Simulation summary

Q: What does DFT-LDA give for CuPd₈ [I4/mmm]?
A: The average DOS within approximately ±0.2 eV of the Fermi level is 1.687 states/eV per atom.

Task: estimate the r²SCAN+D3(BJ) result for Pt₂Ta₂HfS₁₀ [C2/m] (+1.5% biaxial strain parallel to (001)).
Answer: maximum distance from Pt to its first-shell neighbors 2.412 Å and strain along the (001) plane normal -1.397 %

Q: What does r2SCAN meta-GGA give for 2-MnP₄?
A: The phonon free energy at 50 K is 64 meV atom⁻¹, the phonon free energy at 100 K is 63 meV atom⁻¹, the phonon free energy at 200 K is 57 meV atom⁻¹, the phonon free energy at 298 K is 43 meV atom⁻¹, the phonon free energy at 600 K is -35 meV atom⁻¹ and the phonon free energy at 1000 K is -196 meV atom⁻¹.

Task: estimate the r²SCAN+rVV10 shifted to the HSE06 gap result for C8H24La2O20P4 [P-1].
Answer: RI (long-wavelength limit) 1.67, optical permittivity ε_opt 2.77, 589 nm refractive index 1.69, long-wavelength birefringence 0.105, birefringence value (Δn) at λ = 589 nm 0.122 and Abbe value 41

Q: What does Boltzmann equation in r²SCAN+rVV10 give for SnInGeAs [R3m] (temperature: 300) (remark: without scattering by electrons)?
A: The average κ_lat (r2SCAN+vdW, 300 K) is 24.1 W/(m·K), the r2SCAN BTE phonon thermal conductivity κph in the direction of poorest heat conduction at 300 K is 23.98 W/(m·K) and the lattice thermal conductivity anisotropy ratio κ_max/κ_min at 300 K (BTE, r2SCAN) is 1.02.

Task: estimate the DFT-LDA result for CaAu2GeS4 [I222] (remark: doubtful: it relaxed to a cell whose proportions differ from the given one's by over 8%; without LO-TO splitting).
Answer: highest Γ-point phonon frequency 377 1/cm

Task: estimate the r2SCAN meta-GGA result for UY₂Li₃S₆ [C2/m].
Answer: energy above the hull (EAH) 25 meV atom⁻¹, cohesive energy (E_coh) 5.00 eV atom⁻¹, mass per unit volume 4.17 g cm⁻³ and ΔHf (incl. SOC) -1.976 eV atom⁻¹

Task: estimate the r2SCAN meta-GGA result for Y2RhAu [Amm2].
Answer: volume 22.4 Å³/atom

Task: estimate the r2SCAN meta-GGA result for La3Pd2PtSn3 [P-62m].
Answer: volume 24.0 Å³/atom

Q: What does GGA-PBEsol give for AlB₆N₄P₃ [R3m] (+1.5% biaxial strain parallel to (0001))?
A: The lowest optical phonon frequency at Γ (imaginary shown as negative) is 101.0 1/cm.

Task: estimate the r2SCAN meta-GGA result for Cd₂Li₂TeO₆ [C2/m].
Answer: principal component of the electric field gradient at the lithium site -0.24 ×10²¹ V/m², asymmetry parameter η of the Li EFG tensor 0.54, unsigned quadrupole coupling constant (QCC) of Li 0.230 MHz, highest nuclear quadrupole resonance frequency of lithium 0.120 MHz, principal component of the electric field gradient at the cadmium site 6.41 ×10²¹ V/m² and asymmetry parameter η of the Cd EFG tensor 0.07

Q: What does PET-MAD-S 1.6 (machine-learned potential) give for Zn₂BeS₃ [Imm2]?
A: The volume is 17.7 Å³/atom.

Q: What does r²SCAN+rVV10 give for Sn2WO5 [P21/c]?
A: The ⟨V_Bader⟩(Sn) is 25.1 Å3, the ⟨V_Bader⟩(W) is 9.2 Å3 and the ⟨V_Bader⟩(O) is 14.3 Å3.

Task: estimate the r2SCAN meta-GGA result for the (101) surface of Ge(CN2)2 [P-4n2].
Answer: surface formation energy 0.20 J m-2

Q: What does Stillinger-Weber (force field) give for ZnHg₄Se₂Te₃ [Imm2]?
A: The lowest optical phonon frequency at Γ (imaginary shown as negative) is 32.79 1/cm.

Task: estimate the r²SCAN+rVV10 result for SnS₂ [R-3m].
Answer: Sn 5s orbital occupancy per atom 1.2, VBM-referenced center of mass of the occupied Sn 5s partial DOS -7.41 eV, Sn 5p orbital occupancy per atom 2.0, S 3p orbital occupancy per atom 4.5 and VBM-referenced center of mass of the occupied S 3p partial DOS -1.77 eV